r²SCAN + spin-orbit coupling run on orthorhombic Ba2ZnF6 (Cmce), conduction electrons finished: thermopower at room temperature for a doping level of 1e+18 cm⁻³ = -430 μV K⁻¹, thermopower at room temperature for a doping level of 1e+19 cm⁻³ = -238 μV K⁻¹, thermopower at room temperature for a doping level of 1e+20 cm⁻³ = -83 μV K⁻¹, thermopower at room temperature for a doping level of 1e+21 cm⁻³ = -20 μV K⁻¹
HSE06 + spin-orbit coupling run on orthorhombic Ta2NiS5 (Cmcm), conduction electrons finished: thermopower at room temperature for a doping level of 1e+18 cm⁻³ = -628 μV K⁻¹, thermopower at room temperature for a doping level of 1e+19 cm⁻³ = -430 μV K⁻¹, thermopower at room temperature for a doping level of 1e+20 cm⁻³ = -236 μV K⁻¹, thermopower at room temperature for a doping level of 1e+21 cm⁻³ = -48 μV K⁻¹
r²SCAN + spin-orbit coupling run on tetragonal YCuOSe (P4/nmm), hole transport finished: thermopower at room temperature for a doping level of 1e+18 cm⁻³ = 554 μV K⁻¹, thermopower at room temperature for a doping level of 1e+19 cm⁻³ = 361 μV K⁻¹, thermopower at room temperature for a doping level of 1e+20 cm⁻³ = 194 μV K⁻¹, thermopower at room temperature for a doping level of 1e+21 cm⁻³ = 72 μV K⁻¹
HSE06 + spin-orbit coupling run on trigonal SrVAsO6 (P-31c), hole transport (remark: The holes are so heavy that they may hop rather than move in bands, which the calculation assumes) finished: thermopower at room temperature for a doping level of 1e+18 cm⁻³ = 785 μV K⁻¹, thermopower at room temperature for a doping level of 1e+19 cm⁻³ = 587 μV K⁻¹, thermopower at room temperature for a doping level of 1e+20 cm⁻³ = 390 μV K⁻¹, thermopower at room temperature for a doping level of 1e+21 cm⁻³ = 200 μV K⁻¹
HSE06 + spin-orbit coupling run on tetragonal LaOF, conduction electrons finished: thermopower at room temperature for a doping level of 1e+18 cm⁻³ = -773 μV K⁻¹, thermopower at room temperature for a doping level of 1e+19 cm⁻³ = -575 μV K⁻¹, thermopower at room temperature for a doping level of 1e+20 cm⁻³ = -377 μV K⁻¹, thermopower at room temperature for a doping level of 1e+21 cm⁻³ = -180 μV K⁻¹
r²SCAN + spin-orbit coupling run on LiCa3SbO6 (R-3c), holes finished: thermopower at room temperature for a doping level of 1e+18 cm⁻³ = 761 μV K⁻¹, thermopower at room temperature for a doping level of 1e+19 cm⁻³ = 562 μV K⁻¹, thermopower at room temperature for a doping level of 1e+20 cm⁻³ = 365 μV K⁻¹, thermopower at room temperature for a doping level of 1e+21 cm⁻³ = 177 μV K⁻¹
HSE06 + spin-orbit coupling run on wurtz-stannite AgCd2GaSe4, hole transport finished: thermopower at room temperature for a doping level of 1e+18 cm⁻³ = 461 μV K⁻¹, thermopower at room temperature for a doping level of 1e+19 cm⁻³ = 272 μV K⁻¹, thermopower at room temperature for a doping level of 1e+20 cm⁻³ = 126 μV K⁻¹, thermopower at room temperature for a doping level of 1e+21 cm⁻³ = 38 μV K⁻¹
r²SCAN + spin-orbit coupling run on monoclinic Lu2Hf2O7 (C2/m), hole transport finished: thermopower at room temperature for a doping level of 1e+18 cm⁻³ = 640 μV K⁻¹, thermopower at room temperature for a doping level of 1e+19 cm⁻³ = 443 μV K⁻¹, thermopower at room temperature for a doping level of 1e+20 cm⁻³ = 252 μV K⁻¹, thermopower at room temperature for a doping level of 1e+21 cm⁻³ = 110 μV K⁻¹
r²SCAN + spin-orbit coupling run on tetragonal Rb3Cd2Cl7 (I4/mmm), conduction electrons finished: thermopower at room temperature for a doping level of 1e+18 cm⁻³ = -419 μV K⁻¹, thermopower at room temperature for a doping level of 1e+19 cm⁻³ = -229 μV K⁻¹, thermopower at room temperature for a doping level of 1e+20 cm⁻³ = -74 μV K⁻¹
HSE06 + spin-orbit coupling run on BaAgP (P63/mmc), electrons finished: thermopower at room temperature for a doping level of 1e+18 cm⁻³ = -503 μV K⁻¹, thermopower at room temperature for a doping level of 1e+19 cm⁻³ = -308 μV K⁻¹, thermopower at room temperature for a doping level of 1e+20 cm⁻³ = -136 μV K⁻¹, thermopower at room temperature for a doping level of 1e+21 cm⁻³ = -59 μV K⁻¹
HSE06 + spin-orbit coupling run on hexahydroborite (Ca[B(OH)4]2·2H2O), hole transport finished: thermopower at room temperature for a doping level of 1e+18 cm⁻³ = 683 μV K⁻¹, thermopower at room temperature for a doping level of 1e+19 cm⁻³ = 485 μV K⁻¹, thermopower at room temperature for a doping level of 1e+20 cm⁻³ = 290 μV K⁻¹, thermopower at room temperature for a doping level of 1e+21 cm⁻³ = 122 μV K⁻¹
HSE06 + spin-orbit coupling run on InF2 (C2/c), holes finished: thermopower at room temperature for a doping level of 1e+18 cm⁻³ = 562 μV K⁻¹, thermopower at room temperature for a doping level of 1e+19 cm⁻³ = 365 μV K⁻¹, thermopower at room temperature for a doping level of 1e+20 cm⁻³ = 179 μV K⁻¹, thermopower at room temperature for a doping level of 1e+21 cm⁻³ = 37 μV K⁻¹